First-principles data

We ran DFT (r2SCAN) on ScZn2Ge3 (P6/mmm, No. 191) and found that its magnetic moment per atom is 0.00 μB per atom.
We ran r2SCAN+rVV10 on Hg2Te (R3m, No. 160) and found that its magnetic moment per atom is 0.00 μB per atom.
We ran r2SCAN+rVV10 on KUI2Br8 (P-1, No. 2) and found that its magnetic moment per atom is 0.08 μB per atom.
We ran DFT (r2SCAN) on zircon-type ScPO4 and found that its magnetic moment per atom is 0.00 μB per atom.
We ran DFT (r2SCAN) on Np2AsON (P3m1, No. 156) and found that its magnetic moment per atom is 1.20 μB per atom.
We ran DFT (r2SCAN) on Nb4FeSi (P4/mcc, No. 124) and found that its magnetic moment per atom is 0.00 μB per atom.
We ran r2SCAN+U on Ni2VO4 (I41/amd) and found that its magnetic moment per atom is 0.43 μB per atom.
When Al6MoWCo4 (I4/mmm, No. 139) (constrained to the Ti6MoWCo4 lattice) is calculated with DFT (r2SCAN), the magnetic moment per atom is 0.24 μB per atom.